Computed values

tetragonal Al1 Ir4 Ta3 in P4/mmm was studied in r2SCAN, Reuss's bound at 300 K, where its r2SCAN-calculated K_Reuss at 300 K equals 275.8 GPa.